Calculated properties

SrLaAgS<sub>3</sub> (C2/m) | r2SCAN+rVV10 | b-axis hole mass m<sub>h</sub>,b: 0.36 mₑ | hole effective mass along [001]: 0.68 mₑ
KSbIF<sub>3</sub> (P-1) | r2SCAN meta-GGA | hole eff. mass (10° from a): 2.4 mₑ | hole effective mass along a direction 8° from [110]: 2.6 mₑ | hole effective mass perpendicular to the ab plane: 26 mₑ
Cd2Mn(PO4)2 (P-1) | r2SCAN+U | hole eff. mass (10° from a): 4.0 mₑ | hole effective mass along a direction 14° from [1−11]: 9.4 mₑ | hole effective mass along a direction 23° from [011]: 28 mₑ
CsClO<sub>2</sub> (Cmcm) | r2SCAN meta-GGA | m<sub>h</sub>* (∥ a): 1.9 mₑ | b-axis hole mass m<sub>h</sub>,b: 2.5 mₑ | hole effective mass along [001]: 3.8 mₑ
Cu<sub>4</sub>O(SeO<sub>3</sub>)<sub>3</sub> (P-1) | r2SCAN meta-GGA | hole effective mass along a direction 4° from [01−1]: 18 mₑ | hole effective mass along a direction 3° from [111]: 38 mₑ
SrGa2I6 (R3) | r2SCAN+rVV10 | m<sub>h</sub>* (ab plane): 3.4 mₑ | hole effective mass along [001]: 1.6 mₑ
C<sub>9</sub>H<sub>11</sub>N<sub>3</sub>O<sub>2</sub> (Cc) | r2SCAN+rVV10 | hole effective mass along a direction 5° from [10−1]: 7.3 mₑ | hole effective mass along a direction 12° from [101]: 44 mₑ | b-axis hole mass m<sub>h</sub>,b: 48 mₑ
MgZnTe<sub>2</sub> (Pna2<sub>1</sub>) | r2SCAN+rVV10 | m<sub>h</sub>* (∥ a): 0.84 mₑ | b-axis hole mass m<sub>h</sub>,b: 0.98 mₑ | hole effective mass along [001]: 1.4 mₑ
Na<sub>2</sub>Cu<sub>3</sub>O<sub>4</sub> (C2/m) | r2SCAN meta-GGA | b-axis hole mass m<sub>h</sub>,b: 0.74 mₑ | hole effective mass along [001]: 3.5 mₑ
ZnGaVO4 (C2/m) | r2SCAN+U | b-axis hole mass m<sub>h</sub>,b: 4.6 mₑ | hole effective mass m<sub>h</sub>* at 16° from the (001) normal: 30 mₑ
ScZr<sub>3</sub>F<sub>15</sub> (R-3c) | r2SCAN meta-GGA | m<sub>h</sub>* (ab plane): 19 mₑ | hole effective mass along [001]: 17 mₑ
Sr<sub>3</sub>Ga<sub>3</sub>Ge<sub>2</sub>NbO<sub>14</sub> (P321) | r2SCAN meta-GGA | m<sub>h</sub>* (ab plane): 17 mₑ | hole effective mass along [001]: 2.1 mₑ
BaRu2O6 (Pbam) | r2SCAN meta-GGA | hole effective mass along [001]: 1.6 mₑ | m<sub>h</sub>* (∥ a): 2.6 mₑ | b-axis hole mass m<sub>h</sub>,b: 2.6 mₑ
RbNpO<sub>4</sub> (P2<sub>1</sub>/c) | r2SCAN meta-GGA | b-axis hole mass m<sub>h</sub>,b: 1.4 mₑ | hole effective mass m<sub>h</sub>* at 2° from the (001) normal: 2.2 mₑ | hole eff. mass (2° from a): 8.1 mₑ
K<sub>2</sub>TlCdF<sub>5</sub> (Immm) | r2SCAN meta-GGA | m<sub>h</sub>* (∥ a): 0.67 mₑ | b-axis hole mass m<sub>h</sub>,b: 16 mₑ
Ba<sub>5</sub>Ru<sub>2</sub>O<sub>9</sub>Br<sub>2</sub> (P6<sub>3</sub>/mmc) | r2SCAN meta-GGA | m<sub>h</sub>* (ab plane): 7.2 mₑ
MnPd<sub>2</sub>F<sub>8</sub> (C2/c) | r2SCAN+U | hole effective mass along [001]: 1.9 mₑ | effective hole mass m<sub>h</sub> along the reciprocal axis a*: 3.9 mₑ
NdErSe<sub>3</sub> (Cmcm) | r2SCAN+rVV10 | hole effective mass along [001]: 0.31 mₑ | b-axis hole mass m<sub>h</sub>,b: 1.1 mₑ | m<sub>h</sub>* (∥ a): 1.2 mₑ
Rb<sub>3</sub>Ag<sub>3</sub>MgBr<sub>8</sub> (R-3m) | r2SCAN+rVV10 | m<sub>h</sub>* (ab plane): 2.1 mₑ | hole effective mass along [001]: 6.0 mₑ
tristrontium diarsenide (I-42d) | r2SCAN+rVV10 | m<sub>h</sub>* (ab plane): 0.68 mₑ | hole effective mass along [001]: 2.2 mₑ
Fr2PuCl6 (P-3m1) | r2SCAN+rVV10 | hole effective mass along [001]: 4.6 mₑ
stannite Cu<sub>2</sub>HgGeS<sub>4</sub> (I-42m) | r2SCAN meta-GGA | m<sub>h</sub>* (ab plane): 0.84 mₑ | hole effective mass along [001]: 0.86 mₑ
VO(SO<sub>4</sub>)·5H<sub>2</sub>O (Pmn2<sub>1</sub>) | r2SCAN+U+rVV10 | b-axis hole mass m<sub>h</sub>,b: 32 mₑ
Sn<sub>3</sub>S<sub>2</sub>Cl<sub>2</sub> (C2/m) | r2SCAN+rVV10 | hole effective mass m<sub>h</sub>* at 31° from the (001) normal: 0.17 mₑ | b-axis hole mass m<sub>h</sub>,b: 1.1 mₑ | hole effective mass along a direction 12° from [10−1]: 2.3 mₑ